Calculated properties

According to HSE06 + spin-orbit coupling, free carriers (electrons) in BaNpO$_{4}$(OH)·H$_{2}$O (P$\bar{1}$, triclinic) (remark: The electrons are so heavy that they may hop rather than move in bands, which the calculation assumes) has a thermoelectric power at 600 K and a carrier density of 1e+18 cm⁻³ of -801 uV/K, a thermoelectric power at 600 K and a carrier density of 1e+19 cm⁻³ of -603 uV/K, a thermoelectric power at 600 K and a carrier density of 1e+20 cm⁻³ of -404 uV/K and a thermoelectric power at 600 K and a carrier density of 1e+21 cm⁻³ of -202 uV/K.
At the DFT (r2SCAN) level, ScPd$_{8}$Sb$_{2}$ (C2/m, monoclinic) shows a NN Pd–Sb separation of 2.62 Å and a NN Sc–Pd separation of 2.77 Å.
At the DFT (r2SCAN) level, barite-type CaSO$_{4}$ shows an electron effective mass along b of 0.64 m₀, a m$_{e}$* along a of 0.82 m₀ and an electron effective mass along c of 1.1 m₀.
At the hybrid DFT (HSE06) level, Cd$_{2}$Zn$_{3}$S$_{2}$Te$_{3}$ (R3m, rhombohedral) (remark: without LO-TO splitting) shows an ω$_{max}$(Γ) of 312 cm⁻¹.
At the DFT (r2SCAN) level, LiCu$_{2}$SbS$_{4}$ (I$\bar{4}$, tetragonal) (remark: without LO-TO splitting) shows an ω$_{max}$(Γ) of 392 cm⁻¹.
According to DFT-PBEsol, NaAgLiRhH$_{6}$ (P3m1, trigonal) has a one-third of the trace of the high-frequency dielectric tensor of 4.122, a static refractive index n(0) averaged over directions of 2.030 and a double refraction (n$_{e}$ − n$_{o}$) of -0.355.
At the hybrid DFT (HSE06) level, Mg$_{2}$VO$_{3}$(PO$_{4}$) (Cm, monoclinic) shows a computed E$_{g}$ of 4.66 eV.
At the DFT (r2SCAN) level, AgCuZnF6 (P-31c) (remark: without LO-TO splitting) shows an ω$_{max}$(Γ) of 459 cm⁻¹.
According to r2SCAN+rVV10 with HSE06 band edges, Fm-3m Yb(111) on Fm-3m CaF2(111) (remark: this method failed a lab check: a barrier's change between two metals on one substrate) has an n-type Schottky barrier of 1.27 eV and a p-type Schottky barrier of 8.23 eV.
At the HSE06 + spin-orbit coupling level, SnSe2 (R-3m) shows a σ/τ at zero doping and T = 600 K of 0.0023 ×10¹⁸ per Ω m s and a σ/τ at zero doping and T = 900 K of 0.090 ×10¹⁸ per Ω m s.
At the r2SCAN+rVV10 level, C$_{14}$H$_{11}$Cl$_{3}$N$_{4}$O$_{2}$ (P$\bar{1}$, triclinic) shows a n(C 2p) per atom summed over filled states of 2.6, a mean energy of the filled carbon 2p states measured from the valence band edge of -5.52 eV, a n(H 1s) per atom summed over filled states of 0.7, a mean energy of the filled hydrogen 1s states measured from the valence band edge of -5.55 eV, a n(O 2p) per atom summed over filled states of 4.7 and a mean energy of the filled oxygen 2p states measured from the valence band edge of -3.27 eV.
According to r2SCAN+rVV10, a two-dimensional (2D) nanosheet of CdCl2-type CoCl$_{2}$ (3 layers) has a valence band maximum below the vacuum level of 6.90 eV.
According to r2SCAN + spin-orbit coupling, free carriers (electrons) in C$_{5}$H$_{5}$Cs (Pnma, orthorhombic) has a (PF/τ)_max (300 K) of 9.3 ×10¹⁰ W/(m K² s), a (PF/τ)_max (600 K) of 25 ×10¹⁰ W/(m K² s) and a (PF/τ)_max (900 K) of 37 ×10¹⁰ W/(m K² s).
At the DFT (r2SCAN) level, LiLa2Rh4P3 (P-4m2) shows a n(P 3p) per atom summed over filled states of 3.6 and a band center ε_3p − E$_{F}$ of occupied P states of -4.49 eV.
According to r2SCAN+rVV10, RbCu$_{2}$(CN)$_{3}$·H$_{2}$O (P2$_{1}$/c, monoclinic) has an energy above the ground-state hull of 213 meV per atom, an E$_{coh}$ per atom of 4.78 eV atom⁻¹ and a mass density of 2.92 g cm⁻³.
At the r2SCAN+rVV10 shifted to the HSE06 gap level, C4H10Cl2FeN2 (C2/c) shows a refractive index n (λ → ∞) of 1.62, an ε$_{∞}$ of 2.62, an optical constant n at 589 nm of 1.63, an optical birefringence (λ → ∞) of 0.036, a birefringence at 589 nm of 0.040 and a V-number of 56.
According to r2SCAN+U+V (U and V by linear response), CuMnO2 (C2/m) (element: Mn) has an energy gap at the r²SCAN+U+V level of 0.90 eV.
At the DFT (r2SCAN) level, Cs$_{2}$TcO$_{4}$ (Pnma, orthorhombic) shows an energy above the ground-state hull of 0.0 meV per atom, an E$_{coh}$ per atom of 4.58 eV atom⁻¹ and a mass density of 4.45 g cm⁻³.
According to r2SCAN+rVV10, Nb$_{2}$PtSe$_{2}$S$_{4}$ (C2/m, monoclinic) has an avg. Im ε$_{inter}$ for λ from 800 to 2500 nm of 4.9.
At the hybrid DFT (HSE06) level, the (110) surface of Y2ScAg (P4/mmm) (7.4 Å film) shows a mean density of states in a window of roughly ±0.2 eV centred on E$_{F}$ of 1.044 states/eV per atom.
According to r2SCAN+rVV10, PtAu2F8 (P-1) has an rms vibrational amplitude of Pt in the a direction at 298 K of 0.092 Å, a r.m.s. amplitude of vibration of platinum parallel to the b axis at 298 K of 0.094 Å, a square root of the c-axis mean-square displacement (MSD) of Pt at 298 K of 0.092 Å, an rms vibrational amplitude of Au in the a direction at 298 K of 0.082 Å, a r.m.s. amplitude of vibration of gold parallel to the b axis at 298 K of 0.103 Å and a square root of the c-axis mean-square displacement (MSD) of Au at 298 K of 0.101 Å.
At the DFT (LDA) level, Ti$_{2}$Zn$_{2}$Sn (Cmmm, orthorhombic) (remark: doubtful: it includes the strain energy of another functional's geometry) shows an E$_{form}$ of -0.27 eV atom⁻¹.
According to DFT (r2SCAN), Cr$_{3}$Ru (P4/mmm, tetragonal) has an electric field gradient (EFG) V$_{zz}$ at ruthenium nuclei of -0.23 ×10²¹ V/m², an EFG asymmetry parameter η at the Ru site of 0.00, a modulus of the ruthenium nuclear quadrupole coupling e²Qq/h of 2.60 MHz and a highest NQR transition frequency for Ru of 0.781 MHz.
At the DFT (r2SCAN) level, Sc4AgNi2Hg (R-3m) shows a mass density of 6.909 g cm⁻³, an average nearest-neighbor distance of 2.832 Å, a unit cell dimension a of 4.683 Å, a lattice constant c of 23.00 Å and a ⟨d⟩ from the Hg site to its 8 NNs of 2.891 Å.
According to DFT (r2SCAN), Sn and Sr on each other's sites in Sr2SnO4 (P42/ncm) (charge: 0) has a ΔE for site exchange of a nearby atom pair of 4.30 eV.
At the r2SCAN+rVV10 level, Cs$_{2}$GeCl$_{5}$F (I4mm, tetragonal) shows a m$_{e}$* in the ab plane of 0.64 m₀ and an electron effective mass along c of 0.80 m₀.
According to DFT (r2SCAN), TaRh$_{2}$Cu (Fm$\bar{3}$m, cubic) has an Im ε$_{inter}$ at ħω = 0.5 eV of 37, an Im ε$_{inter}$ at ħω = 0.75 eV of 44, an Im ε$_{inter}$ at ħω = 1 eV of 49, an Im ε$_{inter}$ at ħω = 1.25 eV of 44, an Im ε$_{inter}$ at ħω = 1.5 eV of 35 and an Im ε$_{inter}$ at ħω = 2 eV of 12.
According to DFT (r2SCAN), MgCr$_{2}$V$_{2}$S$_{8}$ (Imm2, orthorhombic) (at 300 K) has a phonon thermal conductivity in the a direction inside one 100 nm grain of 1.3 W/m-K, an intragranular κ$_{lat}$ along the b axis (grain size 100 nm) of 1.1 W/m-K and an intragrain lattice thermal conductivity along c for a grain size of 100 nm of 0.97 W/m-K.
At the DFT-PBEsol level, wurtz-stannite Cu$_{2}$CdSiSe$_{4}$ (+2% uniaxial strain along [100], other dimensions held) shows a frequency of the lowest Γ-point optical mode (negative values denote imaginary frequencies) of 39.56 cm⁻¹.
At the r2SCAN+U level, MgNi$_{2}$F$_{6}$ (P$\bar{3}$1m, trigonal) shows a computed E$_{g}$ of 5.29 eV.
At the DFT (r2SCAN) level, 3R β-CuSCN (R3m, rhombohedral) shows a maximum squared thickness-shear coupling factor of 0.4 %, a maximum e$_{31}$,f of 0.08 C m⁻² and a highest figure of merit for piezoelectric energy harvesting of 0.1 GPa.
At the r2SCAN+rVV10 level, Fm-3m CaSe(100) on Pnnm RuSb2(101) shows a work of separation (WoS) of 0.661 J/m2, a minimum interfacial distance of 2.79 Å and an interfacial dipole energy of -1.35 eV.